tantalum disilicide (Cmcm, no. 63) | GGA-PBEsol | unit cell volume (Z = 4): 176.8 Å³
Hf2TaNb2C5 (C2/m, no. 12) | r²SCAN | unit cell volume (Z = 2): 233.0 Å³